Simulation summary

Task: estimate the r²SCAN+SOC result for holes in Ag2 Ca1 Si1 Te4 in I$\bar{4}$2m, No. 121.
Answer: (PF/τ)_max (300 K, abs(S) ≥ 100 μV/K) 8.9 ×10¹⁰ W/(m K² s)

Q: What does r²SCAN+U give for LiCo(SO4)F in P-1?
A: The phonon free energy at 50 K is 84 meV atom⁻¹, the phonon free energy at 100 K is 83 meV atom⁻¹, the phonon free energy at 200 K is 75 meV atom⁻¹, the phonon free energy at 298 K is 60 meV atom⁻¹, the phonon free energy at 600 K is -19 meV atom⁻¹ and the phonon free energy at 1000 K is -175 meV atom⁻¹.

Task: estimate the r²SCAN+U result for Ca2 Mn1 O6 W1 in R3, No. 146 (at T = 600 K).
Answer: cubic anharmonic force as a percentage of the harmonic force at classical thermal displacements 23, % of heat-carrying phonon scattering from 4ph processes 10 and Wigner coherence term as a percentage of total κ$_{L}$ 31

Task: estimate the r²SCAN with HSE06 band edges result for a Nb-on-Hf substitution in alpha-NaFeO2-type SrHfN$_{2}$ (remark: further charges may be stable).
Answer: transition level ε(+1/0) measured from the VBM 1.19 eV and transition level ε(+1/0) measured down from the CBM 0.00 eV

Task: estimate the DFT (r2SCAN) result for D1a MoNi$_{4}$ ((001) plane strained biaxially by +1.5%).
Answer: density of states N(E) averaged over approximately E$_{F}$ ± 0.2 eV 0.954 states/eV per atom, E$_{strained}$ − E$_{unstrained}$ 3.753 meV atom⁻¹ and mean in-plane stress σ$_{∥}$ (positive = tensile) 3.628 GPa

Task: estimate the DFT (r2SCAN) result for Ag1 S4 Sn1 Y1 in Imma, No. 74.
Answer: average electronic dielectric constant 7.58

Task: estimate the vdW-DF2 result for a Bi-on-Hf substitution in monoclinic HfMo$_{2}$O$_{8}$ in C2/c, No. 15 (1/4 substitution) (remark: doubtful: it includes the strain energy of another functional's geometry).
Answer: ΔE$_{sub}$ 8.86 eV

Q: What does r²SCAN+rVV10 give for Sb1 Se1 Te2 Y4 in P2/m, No. 10 (remark: metallic, and in good metals electrons carry most of the heat)?
A: The B/G ratio is 1.87, the P-wave velocity V$_{P}$ is 4.45 km/s, the shear wave velocity is 2.49 km/s, the mean sound velocity v$_{m}$ is 2.77 km/s, the T$_{D}$ is 272 K and the glass limit of κ$_{lat}$ is 0.57 W/mK.

Task: estimate the r²SCAN+rVV10 result for Br1 Se1 Y1 in Pmmn, No. 59.
Answer: atomic volume 30.6 Å³/atom

Task: estimate the hybrid DFT (HSE06) result for an Al–P defect pair (Al$_{\mathrm{Ga}}$–P$_{\mathrm{N}}$) in wurtzite GaN.
Answer: magnetic moment (q = +1) 1 Bohr magnetons and magnetic moment (q = 0) 0 Bohr magnetons

Q: What does r²SCAN+U+rVV10 give for Br4 Cl3 S1 Ti3 in P3, No. 143?
A: The NN Ti–Cl separation is 2.40 Å, the NN Ti–S separation is 2.41 Å and the NN Ti–Br separation is 2.58 Å.

Task: estimate the r²SCAN+rVV10 result for Bi1 Se2 in C2/m, No. 12 (at T = 300 K).
Answer: cubic anharmonic force as a percentage of the harmonic force at classical thermal displacements 19, % of heat-carrying phonon scattering from 4ph processes 9 and Wigner coherence term as a percentage of total κ$_{L}$ 6

Task: estimate the DFT (r2SCAN) result for Ag1 At1 Mn1 O6 in P312, No. 149.
Answer: local magnetic moment on Ag 0.06 Bohr magnetons and local magnetic moment on Mn 2.43 Bohr magnetons

Q: What does r²SCAN+rVV10 give for Se1 V2 in P4/nmm, No. 129?
A: The incompressibility is 76 GPa.

Task: estimate the DFT (r2SCAN) result for Ag4 Ca3 In1 in P4/mmm, No. 123.
Answer: ΔH$_{f}$ -0.27 eV atom⁻¹

Q: What does DFT (r2SCAN) give for Mg1 O1 in Fm$\bar{3}$m, No. 225 (temperature: 400, grain: 20)?
A: The c-axis lattice thermal conductivity at 400 K from the Boltzmann transport equation with r2SCAN is 41.32 W/mK.

Q: What does r²SCAN+rVV10 and r²SCAN give for I7 Nb3 Te1 in P3m1, No. 156 (remark: signs depend on the cell's orientation)?
A: The piezoelectric tensor component e$_{15}$ is 0.03 C/m2, the piezoelectric tensor component e$_{22}$ is 0.13 C/m2, the piezoelectric tensor component e$_{31}$ is -0.02 C/m2 and the piezoelectric tensor component e$_{33}$ is 0.25 C/m2.

Q: What does DFT (r2SCAN) give for DyPtGe2 in Immm?
A: The unscreened plasma frequency is 3.43 eV, the root-mean-square Fermi velocity is 5.66 ×10⁵ m/s, the electrical resistivity times electron MFP is 25.7 ×10⁻¹⁶ Ω m², the lowest free-carrier plasma energy is 2.43 eV, the highest plasma frequency ω$_{p}$ in any direction is 4.17 eV and the product of resistivity and electron mean free path along the most favourable axis is 18.5 ×10⁻¹⁶ Ω m².

Task: estimate the r²SCAN+U result for 6H hexagonal perovskite Ba$_{3}$Cr$_{2}$MoO$_{9}$ (at T = 600 K).
Answer: frequency at 50% cumulative lattice thermal conductivity 61 1/cm and frequency at 90% cumulative lattice thermal conductivity 242 1/cm

Task: estimate the DFT (r2SCAN) result for Fe4 Sc1 Y1 in F$\bar{4}$3m, No. 216.
Answer: Y 4d PDOS at E$_{F}$ (states/eV/Y atom) 0.69, Sc 3d PDOS at E$_{F}$ (states/eV/Sc atom) 1.05 and Fe 3d PDOS at E$_{F}$ (states/eV/Fe atom) 0.81

Task: estimate the DFT (r2SCAN) result for As1 C1 Nb1 Ta1 in P$\bar{6}$m2, No. 187.
Answer: N(E$_{F}$) including spin-orbit coupling 0.31 per eV per atom

Q: What does r²SCAN on a learned potential's paths give for V$_{\mathrm{O}}$ migration in La1 O3 Y1 in Ibca, No. 73 (ion charge: -2, path: the easiest)?
A: The E$_{m}$ is 0.86 eV.

Task: estimate the r²SCAN+rVV10 result for I4 K1 Sc1 in C2/c, No. 15.
Answer: V$_{zz}$(K) -1.22 ×10²¹ V/m², asymmetry parameter of the electric field gradient at K 0.88, unsigned quadrupole coupling constant (QCC) of K 1.78 MHz, position of the highest-frequency peak in the potassium NQR spectrum 0.998 MHz, V$_{zz}$(Sc) 0.97 ×10²¹ V/m² and asymmetry parameter of the electric field gradient at Sc 0.35

Task: estimate the DFT (r2SCAN) result for Ge3 Mg1 Pt4 Sr2 in P$\bar{4}$m2, No. 115.
Answer: ΔH$_{f}$ -0.87 eV atom⁻¹

Task: estimate the DFT (r2SCAN) result for Ho1 In5 Rh1 in P4/mmm, No. 123.
Answer: reflectance at 450 nm 60 %, reflectance at 550 nm 58 %, reflectance at 633 nm 59 % and reflectance at 650 nm 59 %

Q: What does DFT (r2SCAN) give for B1 Ir2 in P6$_{3}$/mmc, No. 194?
A: The bandwidth of hyperbolic dispersion is 0.00 eV and the average interband dielectric loss factor ε″ over the 800–2500 nm band is 26.

Q: What does DFT (r2SCAN) give for Cu1 Ge1 Ho3 S7 in P6$_{3}$, No. 173?
A: The Ho-projected mean phonon frequency is 97 1/cm, the Cu-projected mean phonon frequency is 146 1/cm, the Ge-projected mean phonon frequency is 217 1/cm and the S-projected mean phonon frequency is 255 1/cm.

Task: estimate the r²SCAN+rVV10 shifted to the HSE06 gap result for Ba2AlSbTe5 in Cmc21.
Answer: computed absorption edge offset above E$_{g}$ 0.51 eV, direct absorption onset at α = 10 μm⁻¹ 2.30 eV, direct-transition absorption coefficient α(589 nm) 4.7 per μm and ideal solar cell efficiency for a 0.5 μm thick absorber with direct absorption only 16.3 %

Q: What does SevenNet-0+D3(BJ) (machine-learned potential) give for S2 Sb2 Se1 in R$\bar{3}$m, No. 166?
A: The frequency of the lowest Γ-point optical mode (negative values denote imaginary frequencies) is 34.20 1/cm.

Task: estimate the hybrid DFT (HSE06) result for RbNa3Te2 in P-3m1 (on the lattice of RbAg3Te2).
Answer: frequency of the lowest Γ-point optical mode (negative values denote imaginary frequencies) -109.6 1/cm

Q: What does DFT (r2SCAN) give for LiNdTi2O6 in Pmc21?
A: The maximum Pockels coefficient r$_{max}$ is 20.2 pm/V, the largest EO figure of merit n³r is 226 pm/V and the largest n³r divided by the dielectric constant along the field is 8.94 pm/V.

Task: estimate the PET-OMAD-S (machine-learned potential) result for Ca1 La1 N4 in C2, No. 5.
Answer: incompressibility 69 GPa